Simulation summary

DFT (r2SCAN) run on Zr4CuGe (P4/mcc) finished: field gradient Vzz (Zr) = 6.80 ×10²¹ V/m², field gradient's asymmetry (Zr) = 0.09, quadrupole coupling size (Zr) = 28.9 MHz, highest NQR line (Zr) = 8.66 MHz, field gradient Vzz (Cu) = 3.22 ×10²¹ V/m², field gradient's asymmetry (Cu) = 0.00
DFT (r2SCAN) run on Hf₂TiRh₄As₄ (Pm) finished: nearest neighbours (Rh–As) = 2.42 Å, nearest neighbours (Ti–As) = 2.55 Å, nearest neighbours (Hf–Rh) = 2.79 Å, nearest neighbours (Hf–As) = 2.81 Å
DFT (r2SCAN) run on Bi₆Ti₃MoO₁₈ (P1) finished: elastic constant (C44) = 54.1 GPa, elastic constant (C55) = 63.7 GPa, elastic constant (C66) = 36.6 GPa, elastic constant (C14) = 4.9 GPa, elastic constant (C15) = -0.8 GPa, elastic constant (C16) = 0.5 GPa
r²SCAN+rVV10 run on C₃₂H₃₄N₄O₂ (P1̄) finished: electron mass (at 5° from a) = 5.4 m_e
DFT (r2SCAN) run on ordered Pt₃In₀.₇₅Ga₀.₂₅ (P4/mmm) finished: colour CIELAB (L*) = 85, colour CIELAB (a*) = -6, colour CIELAB (b*) = 5, colour CIELAB (C*) = 8
DFT (r2SCAN) run on Mg2ZrRh4Ge (P4/mmm) finished: states at the Fermi level per eV per atom of its element (Zr 4d) = 0.26, states at the Fermi level per eV per atom of its element (Rh 4d) = 0.26, states at the Fermi level per eV per atom of its element (Ge 4s) = 0.043, states at the Fermi level per eV per atom of its element (Ge 4p) = 0.23
DFT (r2SCAN) run on Sc₆Bi₅Te (C2/m) finished: density = 7.43 g/cm³, energy above competing phases = 9 meV/atom, cohesive energy = 4.08 eV/atom, states at Fermi level = 0.26 per eV per atom
MS0 run on InBiV2O8 (I-4), 1 + 1 superlattice finished: hole mass (harmonic mean over directions) = 3.351 m_e, median energy of the optical transitions = 5.960 eV